Computed values

hexagonal WN (0001)/ilmenite-type CaSnO3 (0001) interface by r2SCAN+rVV10 (remark: this method failed a lab check: work of separation) => work of interfacial separation 0.95 J/m2
NiAl(110) on YF3(010) (β-YF3 structure) by r2SCAN+rVV10 (remark: this method failed a lab check: a work of adhesion's change between two substrates) => work of separation (WoS) 0.36 J/m2, W_adh (upper limit 2 × metal surface energy) 0.36 J/m2, Young–Dupré contact angle 145 degrees
cubic ZnS (110)/cubic ThO2 (110) interface by r2SCAN+rVV10 => work of interfacial separation 1.35 J/m2, shortest interatomic distance across the interface 1.97 Å, potential step due to the interface dipole 2.66 eV
R-3c TeO3(11-20) on P-4m2 CdZnTe2(100) [zincblende (110)] by r2SCAN+rVV10 => work of interfacial separation 1.38 J/m2, shortest interatomic distance across the interface 1.87 Å, potential step due to the interface dipole 1.86 eV
cubic CdTe (110)/half-Heusler YPtSb (110) interface by r2SCAN+rVV10 => work of interfacial separation 1.33 J/m2, shortest interatomic distance across the interface 2.79 Å, potential step due to the interface dipole 0.234 eV
cubic CaSe (100)/orthorhombic Sr2Nb2O7 (010) interface by r2SCAN+rVV10 => work of interfacial separation 0.51 J/m2, shortest interatomic distance across the interface 2.41 Å, potential step due to the interface dipole 0.25 eV
hexagonal close-packed Os (0001)/orthorhombic ScAlO3 (100) interface by r2SCAN+rVV10 (remark: this method failed a lab check: work of separation) => work of interfacial separation 1.68 J/m2
cubic KMgF3 (110)/rhombohedral BiFeO3 (11-20) interface by r2SCAN+rVV10 => work of interfacial separation 1.85 J/m2, shortest interatomic distance across the interface 2.00 Å, potential step due to the interface dipole -0.333 eV
AlB2-type ThNi2 (0001)/α-Ti2Se (100) interface by r2SCAN+rVV10 => work of interfacial separation 3.93 J/m2, shortest interatomic distance across the interface 2.29 Å, Φ(ThNi2) − Φ(Ti2Se) 0.93 eV
orthorhombic FeP2 (001)/monoclinic Nb2O5 (100) interface by r2SCAN+rVV10 => work of interfacial separation 1.68 J/m2, shortest interatomic distance across the interface 1.72 Å, potential step due to the interface dipole -0.43 eV
tetragonal AlInP2 (100) [zincblende (110)]/cubic BaSnO3 (110) interface by r2SCAN+rVV10 => work of interfacial separation 1.94 J/m2, shortest interatomic distance across the interface 1.80 Å, potential step due to the interface dipole 1.31 eV
Pbcn Rh2O3(001) on Ia-3 Sc2O3(110) by r2SCAN+rVV10 => work of interfacial separation 1.41 J/m2, shortest interatomic distance across the interface 1.99 Å, potential step due to the interface dipole 2.13 eV
anatase-type TiO2 (101) covered by Bi (0001) by r2SCAN+rVV10 (remark: this method failed a lab check: a work of adhesion's change between two substrates) => work of separation (WoS) 0.390 J/m2, W_adh (upper limit 2 × metal surface energy) 0.387 J/m2
P63/mmc Hf2S(10-12) on I4/mmm Mn2Au(103) by r2SCAN+rVV10 => work of interfacial separation 3.20 J/m2, shortest interatomic distance across the interface 2.75 Å, Φ(Hf2S) − Φ(Mn2Au) -0.47 eV
P-3m1 MgCl2(0001) on F-43m ZnSe(110) by r2SCAN+rVV10 => work of interfacial separation 0.150 J/m2, shortest interatomic distance across the interface 3.42 Å, potential step due to the interface dipole -0.0592 eV
P42/nmc ZrO2(001) on I41/a HfGeO4(001) by r2SCAN+rVV10 => work of interfacial separation 2.92 J/m2, shortest interatomic distance across the interface 2.14 Å, potential step due to the interface dipole 0.329 eV